Calculated properties

At the r²SCAN+rVV10 shifted to the HSE06 gap level, monoclinic LiAg2UCl8 [P2/m] shows a long-wavelength index of refraction of 2.13, an ε∞ of 4.53, a n(589 nm) of 2.43, a Δn (long-wavelength limit) of 0.076, an optical birefringence at 589 nm of 0.080 and an absorption threshold for vertical transitions at α = 1 μm⁻¹ of 1.81 eV.
At the r²SCAN+rVV10 with HSE06 band edges level, ZrO2 (101) (tetragonal zirconia type) with a Pb (111) overlayer shows an n-type SBH of 1.30 eV.
At the DFT (r2SCAN) level, orthorhombic MgPtAu [Cmcm] shows an ε2 at 0.5 eV excluding the intraband (Drude) term of 36, an ε2 at 0.75 eV excluding the intraband (Drude) term of 40, an ε2 at 1 eV excluding the intraband (Drude) term of 26, an ε2 at 1.25 eV excluding the intraband (Drude) term of 22, an ε2 at 1.5 eV excluding the intraband (Drude) term of 24 and an ε2 at 2 eV excluding the intraband (Drude) term of 18.
At the DFT (r2SCAN) level, triclinic Ac2UNpO8 [P-1] shows a spontaneous magnetization of 0.19 T.
According to DFT (r2SCAN), the 189Os Mössbauer parameters of rhombohedral Ti5Os2 [R-3m] has an Os Mössbauer isomer shift with respect to the ¹⁸⁹Ir source of -1.41 mm/s.
According to DFT (r2SCAN), Mg2Ni3Si Laves phase has a volume per atom of 13 Å³/atom.
According to HSE06 with spin–orbit coupling, negative charge carriers (e⁻) in cubic Mg6HfO8 [Fm-3m] has a peak relaxation-time-normalized power factor at 900 K with S at least 100 μV K⁻¹ in absolute value of 13 ×10¹⁰ W/(m K² s).
According to r²SCAN with HSE06 band edges, Li_Hg in tetragonal Mg2HgZnS4 [I-42m] (remark: further charges may be stable) has a free-to-bound emission linewidth at 300 K (electron capture in charge state 0) of 0.49 eV.
According to DFT (r2SCAN), Na2CaNbF8 [I-4m2] has a volume per atom of 12 Å³/atom.
According to mBEEF, hexagonal ScMoC2(11-20) [P6_3/mmc] (7.8 Å thick film) (remark: doubtful: it includes the strain energy of another functional's geometry) has a surface energy γ of 2.6 J/m2.
According to DFT (r2SCAN), cubic CsCd13 [Fm-3c] has a Cd 4d contribution to N(EF) in states per eV per Cd atom of 0.002.
At the DFT (r2SCAN) level, rhombohedral CoGaV3Se8 [R3m] (evaluated at temperature T = 600 K) shows a frequency ω at which the normalized cumulative κL reaches 50% of 43 cm^-1 and a frequency ω at which the normalized cumulative κL reaches 90% of 71 cm^-1.
According to DFT (r2SCAN), tetragonal Cs2CaCl4 [I4/mmm] has a lowest optical-branch frequency at the BZ center (negative for an imaginary mode) of 38.89 cm^-1.
According to r²SCAN+rVV10, monolayer PtTe2 on Ir(111) has an unrelaxed separation energy per unit area of 1.88 J/m2, a vertical distance between the monolayer and the surface of 2.43 Å, a contact work function of 5.62 eV and a vacuum level shift on adding the 2D layer of -0.866 eV.
At the DFT (r2SCAN) level, orthorhombic GaTaO4 [Cmmm] (evaluated at temperature T = 600 K) shows an intragranular κ_lat along the a axis (grain size 100 nm) of 5.0 W m-1 K-1, a b-axis lattice thermal conductivity of a single 100 nm grain of 2.7 W m-1 K-1 and a c-axis κph within one 100 nm crystallite of 8.5 W m-1 K-1.
At the r²SCAN+U level, rhombohedral MgNi4O8 [R-3m] (evaluated at temperature T = 300 K) shows a v_median of heat carriers along the axis of smallest κ of 2.4 km/s and a median phonon lifetime (heat-carrying modes, minimum-κ direction) of 28 ps.